We ran DFT-PBEsol on CoNi4 in I4/m and found that its second-order elastic constant C44 is 161.4 GPa, its Poisson's ratio (Hill) is 0.288, its polycrystalline P-wave velocity is 6.416 km/s, its vt (polycrystal) is 3.502 km/s and its Debye temperature derived from elastic moduli is 533.0 K. When Sr2CdAg4Ga3 in P-4m2 is calculated with PET-OMAD-S (machine-learned potential), the second-order elastic constant C44 is 23.08 GPa, the Poisson's ratio (Hill) is 0.370, the polycrystalline P-wave velocity is 3.370 km/s, the vt (polycrystal) is 1.531 km/s and the Debye temperature derived from elastic moduli is 183.8 K. When CsBaCO3F in P-6m2 is calculated with DFT-PBEsol, the second-order elastic constant C44 is 11.97 GPa, the Poisson's ratio (Hill) is 0.317, the polycrystalline P-wave velocity is 3.884 km/s, the vt (polycrystal) is 2.010 km/s and the Debye temperature derived from elastic moduli is 249.7 K. When Ti3Co4 in I4/mmm is calculated with SevenNet-l3i5 (machine-learned potential) (remark: doubtful: it relaxed to a cell whose proportions differ from the given one's by over 8%), the second-order elastic constant C44 is 78.31 GPa, the Poisson's ratio (Hill) is 0.373, the polycrystalline P-wave velocity is 6.633 km/s, the vt (polycrystal) is 2.984 km/s and the Debye temperature derived from elastic moduli is 427.7 K. When SrCu3Ga in I4mm is calculated with MACE-MPA-0 (machine-learned potential), the second-order elastic constant C44 is 10.81 GPa, the Poisson's ratio (Hill) is 0.377, the polycrystalline P-wave velocity is 3.444 km/s, the vt (polycrystal) is 1.530 km/s and the Debye temperature derived from elastic moduli is 193.0 K. We ran MACE-MPA-0 (machine-learned potential) on GdSnO in P4/nmm and found that its second-order elastic constant C44 is 18.21 GPa, its Poisson's ratio (Hill) is 0.324, its polycrystalline P-wave velocity is 3.865 km/s, its vt (polycrystal) is 1.972 km/s and its Debye temperature derived from elastic moduli is 236.9 K. When WTi2Si2C5 in R3m is calculated with PET-OMAD-S (machine-learned potential), the second-order elastic constant C44 is 34.91 GPa, the Poisson's ratio (Hill) is 0.348, the polycrystalline P-wave velocity is 7.115 km/s, the vt (polycrystal) is 3.437 km/s and the Debye temperature derived from elastic moduli is 504.2 K. We ran PET-MAD-S 1.6 (machine-learned potential) on Zr3Rh2AuAl3 in P-62m and found that its second-order elastic constant C44 is 90.07 GPa, its Poisson's ratio (Hill) is 0.313, its polycrystalline P-wave velocity is 5.346 km/s, its vt (polycrystal) is 2.791 km/s and its Debye temperature derived from elastic moduli is 357.3 K. We ran PET-OMat-S (machine-learned potential) on ZrMoMgC in P63mc and found that its second-order elastic constant C44 is 44.14 GPa, its highest zone-center phonon frequency of the computed cell is 595.0 cm^-1, its Poisson's ratio (Hill) is 0.270, its polycrystalline P-wave velocity is 5.379 km/s, its vt (polycrystal) is 3.020 km/s and its Debye temperature derived from elastic moduli is 393.6 K. When zinc silicon nitride in R-3m is calculated with PET-OMat-S (machine-learned potential), the second-order elastic constant C44 is 24.12 GPa, the Poisson's ratio (Hill) is 0.342, the polycrystalline P-wave velocity is 7.520 km/s, the vt (polycrystal) is 3.684 km/s and the Debye temperature derived from elastic moduli is 596.9 K. We ran MACE-MPA-0 (machine-learned potential) on Hf2LiNi3Al2 in P3m1 and found that its second-order elastic constant C44 is 54.53 GPa, its Poisson's ratio (Hill) is 0.287, its polycrystalline P-wave velocity is 4.944 km/s, its vt (polycrystal) is 2.700 km/s and its Debye temperature derived from elastic moduli is 365.8 K. We ran SevenNet-l3i5 (machine-learned potential) on Cs2POF5 in I4mm and found that its second-order elastic constant C44 is 5.76 GPa, its Poisson's ratio (Hill) is 0.335, its polycrystalline P-wave velocity is 2.557 km/s, its vt (polycrystal) is 1.274 km/s and its Debye temperature derived from elastic moduli is 155.3 K.